First-principles data

Na2PbO3 (C2/m) was studied in r2SCAN, where its magnetic moment equals 0.00 μB per formula unit.
VTaO4 (Cmmm) was studied in r2SCAN (remark: other calculations of this phase find no net moment), where its magnetic moment equals 2.00 μB per formula unit.
Within r2SCAN, Sr5YO6 (C2/m) is found to have a magnetic moment of 0.00 μB per formula unit.
Fe2Co3Pt (Cmmm) was studied in PBE (remark: another spin order may be lower), where its magnetic moment equals 11.13 μB per formula unit.
MgMnGe (Pnma) was studied in r2SCAN, where its magnetic moment equals 0.00 μB per formula unit.
LuY2Co9 (R-3m) was studied in N12 (remark: another spin order may be lower), where its magnetic moment equals 9.53 μB per formula unit.
MgCo2O3 (Immm) was studied in PBE+U, where its magnetic moment equals 0.00 μB per formula unit.
Within r2SCAN, Hf8TlIn2PbB6N2 (P3m1) is found to have a magnetic moment of 0.00 μB per formula unit.